DFT-r2SCAN predicts that Na₂ErYS₄ (P2/m) has a hole mass (along a) of 0.77 m_e, a hole mass (along b) of 0.77 m_e and a hole mass (normal to the ab plane) of 2.8 m_e.

r2SCAN+rVV10 gives K₁₁In(PO₄)₄ (P1) a density of 3.00 g/cm³, an energy above competing phases of 29 meV/atom and a cohesive energy of 4.63 eV/atom.

DFT-r2SCAN predicts that Ca4Y3ScSe8 (R-3m) has an electrons per atom (filled shells, Y 4d) of 2.1, an electrons per atom (filled shells, Sc 3d) of 1.9, a band centre from the Fermi level (filled shells, Sc 3d) of -2.85 eV, an electrons per atom (filled shells, Se 4p) of 5.0 and a band centre from the Fermi level (filled shells, Se 4p) of -4.83 eV.

DFT-r2SCAN predicts that the (20-1) surface of Al4TiO8 (C2/m) (ending in O over Al) has a filled surface states above valence top of 0.85 eV and a tensile surface stress averaged over directions of 1.5 N/m.

DFT-HSE06 predicts that UGa (P6̄m2) has a calculated band gap of 0.0 eV.

DFT-HSE06 gives Cd5SSe3Te (R3m) (at 2 GPa) a calculated smallest direct gap of 0.870 eV.

r2SCAN with HSE06 band edges predicts that crystalline W3Cu on amorphous ZrO2 with 7 O/nm² between them (remark: a learned potential made the glass; doubtful) has a hole barrier of 3.275 eV.

r2SCAN+U gives Bi₂CoPd₃O₈ (P1̄) a mean interband ε2 from 800 to 2500 nm of 1.9.

DFT-HSE06 gives Ir incorporated on the Ti site (Ir_Ti) in TiO₂ glass (mean value for the sites sampled) (remark: this method missed its lab check; a learned potential made the glass; only 2 of 6 sites gave a value) a vertical level above valence band (charge -2 to -3) of 4.14 eV and a vertical level below conduction band (charge -2 to -3) of 0.11 eV.

DFT-r2SCAN gives InCrO4Cl (C2/m) an energy above hull of 0.0 meV/atom, a cohesive energy of 4.36 eV/atom and a density of 3.64 g/cm³.

r2SCAN+rVV10 gives zirconium yttrium hafnium titanium oxide glass (Zr₀.₄Y₀.₂₇Hf₀.₂₄Ti₀.₀₉O₁.₈₆₅) (remark: a learned potential made the glass) a density of 6.187 g/cm³, a Young's modulus of 122.032 GPa, a mean coordination of the cations of 6.382, a mean bond length of 2.160 Å and a formation energy of -3.709 eV/atom.

r2SCAN+rVV10 predicts that NaBa3SbS6 (R-3c) has a field gradient Vzz (Na) of -0.53 ×10²¹ V/m², a field gradient's asymmetry (Na) of 0.00, a quadrupole coupling size (Na) of 1.32 MHz, a highest NQR line (Na) of 0.662 MHz, a field gradient Vzz (Ba) of -7.79 ×10²¹ V/m² and a field gradient's asymmetry (Ba) of 0.15.